{"formula": "Ag2In2TeSe3", "sg": "C2", "xc": "PBEsol", "cell volume [Å³]": 458.1, "number of formula units Z": 2}
{"formula": "Ru3Co", "sg": "Imm2, no. 44", "xc": "MACE-MPA-0 (machine-learned potential)", "cell volume (8 atoms) [Å³]": 105.0}
{"formula": "Cs4SiBr3", "sg": "P-42m, no. 111", "xc": "r²SCAN", "cell volume (Z = 4) [Å³]": 1513}
{"formula": "trigonal caesium nitrate", "xc": "r2SCANh", "cell volume (Z = 9) [Å³]": 787.0, "volume per atom [Å³]": 17.49}
{"formula": "TlMgBiBr6", "sg": "P312, no. 149", "xc": "LAK", "cell volume [Å³]": 325.9, "number of atoms in the cell": 9}
{"formula": "Ba2Mg2P2O", "sg": "I4/mmm, no. 139", "xc": "PBEsol", "cell volume (Z = 2) [Å³]": 306.4}
{"formula": "Ir2TaGa", "sg": "I4/mmm, no. 139", "xc": "PBEsol", "cell volume [Å³]": 118.5, "number of atoms in the cell": 8, "volume per atom [Å³]": 14.81}
{"formula": "MgGd3Co8", "sg": "R3m, no. 160", "xc": "PBE+U", "cell volume (hexagonal axes) [Å³]": 548.3, "number of atoms in the cell": 36}